Calculated properties

Crystal & Symmetry & Case & Method & Remark & Result & experimental value \\
\hline
PtTi6N4 & #63 & - & DFT-r2SCAN & - & energy above the ground-state hull 23 meV atom⁻¹; cohesive energy Ec 6.47 eV/atom; N(EF) 0.45 per eV per atom; bare Sommerfeld coefficient 11.8 mJ/(mol K²); mass per unit volume 7.13 g cm⁻³; formation energy with SOC -1.659 eV/atom & - \\
Co2Sb3 & R-3c & (10-11) surface, 10.5 Å film & PBEsol+DMFT & - & γel 19.015 mJ/(mol K²) & - \\
Sc2SbTe5 & #12 & - & PET-MAD, harmonic, on a structure that the potential relaxed and DFT didn't & - & upper edge divided by lower edge of the lowest-frequency gap in the phonon spectrum computed with a machine-learning force field (1 without a gap) 1.11; zero-point vibrational energy (ZPVE) from a machine-learning interatomic potential 20.8 meV atom⁻¹; S_vib (298 K, MLIP) 352.0 J/(mol K) & - \\
Cu3TeF8 & #21 & - & PBEsol+DMFT & - & γel 44.23 mJ/(mol K²) & - \\
glassy Sn0.11Ge0.12Te0.39Se0.38 & - & - & r²SCAN+rVV10 & a learned potential made the glass & vibrational entropy at 300 K 5.52 k_B per atom; ZPE 21.9 meV atom⁻¹ & - \\
W3MoTe2Se6 & #187 & - & r²SCAN+rVV10 & - & Cv (T = 50 K) 73 J/(mol K); Cv (T = 100 K) 176 J/(mol K); Cv (T = 200 K) 257 J/(mol K); Cv (T = 298 K) 278 J/(mol K); Cv (T = 600 K) 294 J/(mol K); Cv (T = 1000 K) 298 J/(mol K) & - \\
SrAuZn2Ge & #107 & - & DFT-r2SCAN & - & energy above the ground-state hull 0.0 meV atom⁻¹; cohesive energy Ec 2.94 eV/atom; N(EF) 0.29 per eV per atom; bare Sommerfeld coefficient 3.40 mJ/(mol K²); mass per unit volume 7.91 g cm⁻³; formation energy with SOC -0.540 eV/atom & - \\
Pt12Cu3Al & #123 & - & DFT-r2SCAN & - & energy above the ground-state hull 12 meV atom⁻¹; cohesive energy Ec 5.49 eV/atom; N(EF) 0.80 per eV per atom; bare Sommerfeld coefficient 30.2 mJ/(mol K²); mass per unit volume 18.31 g cm⁻³; formation energy with SOC -0.260 eV/atom & - \\
CoSi & P21/c & double counting: fixed, bands: pbesol, kelvin: 600 & PBEsol+DMFT at 600 K with a fixed double counting, paramagnetic & - & band gap of the paramagnetic state from DMFT 0.0 eV; m*/m_band (DMFT) 1.26; electronic specific heat coefficient γ per formula unit from dynamical mean-field theory 0.6 mJ/(mol K²); maximum persistent local moment μ_loc (one Cartesian component, paramagnetic DMFT) 0.00 Bohr magnetons; maximum instantaneous local moment along a single axis (DMFT) 1.32 Bohr magnetons & CoSi (P213): Sommerfeld coefficient = 1.3 mJ/(mol K²) \\
Sc2Zr & #12 & - & DFT-r2SCAN & - & energy above the ground-state hull 5 meV atom⁻¹; cohesive energy Ec 4.58 eV/atom; N(EF) 0.81 per eV per atom; bare Sommerfeld coefficient 5.73 mJ/(mol K²); mass per unit volume 4.13 g cm⁻³ & - \\
Sc5Ga2Si & I4/mcm & - & DFT-r2SCAN & - & energy above the ground-state hull 49 meV atom⁻¹; cohesive energy Ec 4.44 eV/atom; N(EF) 0.81 per eV per atom; bare Sommerfeld coefficient 15.28 mJ/(mol K²); mass per unit volume 4.01 g cm⁻³ & - \\
NiPd2Cu3 & #2 & - & DFT-r2SCAN & - & energy above the ground-state hull 68 meV atom⁻¹; cohesive energy Ec 4.12 eV/atom; N(EF) 0.59 per eV per atom; bare Sommerfeld coefficient 8.34 mJ/(mol K²); mass per unit volume 10.17 g cm⁻³ & - \\
Sr3NiRh2O9 & P-3m1 & - & r²SCAN+U & - & energy above the ground-state hull 6 meV atom⁻¹; N(EF) 0.29 per eV per atom; bare Sommerfeld coefficient 10.2 mJ/(mol K²); mass per unit volume 6.15 g cm⁻³ & - \\
ZrTa2Ge3 & P21/c & - & PET-MAD, harmonic, at constant volume, on a structure that the potential relaxed and DFT didn't & - & harmonic vibrational heat capacity at T = 298 K using a machine-learning force field (MLFF) 141.6 J/(mol K) & - \\
CoNiRu2Cu3 & Imm2 & - & PBEsol+DMFT & - & γel 35.238 mJ/(mol K²) & - \\
Ca2Pd5Cu2Ag & #127 & - & DFT-r2SCAN & - & energy above the ground-state hull 35 meV atom⁻¹; cohesive energy Ec 3.96 eV/atom; N(EF) 0.25 per eV per atom; bare Sommerfeld coefficient 6.0 mJ/(mol K²); mass per unit volume 8.27 g cm⁻³ & - \\
Ni2Ga2Sn & #164 & -4.5% biaxial strain in (0001), no Poisson relaxation & PBEsol+DMFT & - & γel 2.815 mJ/(mol K²) & - \\
TaNiPtZn & #216 & - & DFT-r2SCAN & - & energy above the ground-state hull 88 meV atom⁻¹; cohesive energy Ec 5.35 eV/atom; N(EF) 0.74 per eV per atom; bare Sommerfeld coefficient 7.00 mJ/(mol K²); mass per unit volume 14.44 g cm⁻³; formation energy with SOC -0.407 eV/atom & - \\
ZrV2WN2 & #99 & - & PBEsol+DMFT & - & γel 10.392 mJ/(mol K²) & - \\
Y2Ge & #24 & - & PET-OMat, harmonic, on a structure that the potential relaxed and DFT didn't & - & upper edge divided by lower edge of the lowest-frequency gap in the phonon spectrum computed with a machine-learning force field (1 without a gap) 1; zero-point vibrational energy (ZPVE) from a machine-learning interatomic potential 23.7 meV atom⁻¹; S_vib (298 K, MLIP) 117.6 J/(mol K) & - \\
W3Ni3C & #227 & - & DFT-r2SCAN & - & Cv (T = 50 K) 37.1 J/(mol K); Cv (T = 100 K) 89.6 J/(mol K); Cv (T = 200 K) 135.1 J/(mol K); Cv (T = 298 K) 152.6 J/(mol K); Cv (T = 600 K) 168.0 J/(mol K); Cv (T = 1000 K) 172.2 J/(mol K) & - \\
a-Fe0.66B0.29C0.05 & - & - & DFT-r2SCAN & a learned potential made the glass & vibrational entropy at 300 K 2.61 k_B per atom; ZPE 58.3 meV atom⁻¹ & - \\
glassy Ge0.31Sb0.34Te0.35 & - & - & r²SCAN+rVV10 & a learned potential made the glass & vibrational entropy at 300 K 5.50 k_B per atom; ZPE 21.0 meV atom⁻¹ & - \\
BaSrMg & #62 & - & DFT-r2SCAN & - & energy above the ground-state hull 33 meV atom⁻¹; N(EF) 0.85 per eV per atom; bare Sommerfeld coefficient 6.00 mJ/(mol K²); mass per unit volume 2.95 g cm⁻³ & - \\
Ca4Mg4Fe3H22 & P-43m & - & DFT-r2SCAN & - & Cv (T = 50 K) 53 J/(mol K); Cv (T = 100 K) 158 J/(mol K); Cv (T = 200 K) 287 J/(mol K); Cv (T = 298 K) 380 J/(mol K); Cv (T = 600 K) 587 J/(mol K); Cv (T = 1000 K) 710 J/(mol K) & - \\
CrRu2Ir & #62 & - & DFT-r2SCAN & - & energy above the ground-state hull 99 meV atom⁻¹; cohesive energy Ec 5.83 eV/atom; N(EF) 0.73 per eV per atom; bare Sommerfeld coefficient 6.92 mJ/(mol K²); mass per unit volume 13.77 g cm⁻³; formation energy with SOC -0.029 eV/atom & - \\
FePt2B & Pnma & on the lattice of FeCo2B & PBEsol+DMFT & - & γel 19.692 mJ/(mol K²) & - \\
Hf2Co3Zn & R-3m & - & DFT-r2SCAN & - & energy above the ground-state hull 63 meV atom⁻¹; cohesive energy Ec 4.97 eV/atom; N(EF) 0.80 per eV per atom; bare Sommerfeld coefficient 11.40 mJ/(mol K²); mass per unit volume 11.58 g cm⁻³; formation energy with SOC -0.244 eV/atom & - \\
Hf3NiC & Cmcm & - & PBEsol+DMFT & - & γel 8.585 mJ/(mol K²) & - \\
Hf3Cr3As2P & #174 & - & PBEsol+DMFT & - & γel 22.806 mJ/(mol K²) & - \\
Dy4Sb3 & #220 & - & r²SCAN+rVV10 & 4f levels left out & energy above the ground-state hull 36 meV atom⁻¹; N(EF) 0.91 per eV per atom; bare Sommerfeld coefficient 15.05 mJ/(mol K²); mass per unit volume 8.91 g cm⁻³; formation energy with SOC -1.197 eV/atom & - \\
ScTaGe & #129 & - & r²SCAN, harmonic, at constant volume & - & lattice specific heat at 298 K in the harmonic approximation (r2SCAN) 70.2 J/(mol K) & - \\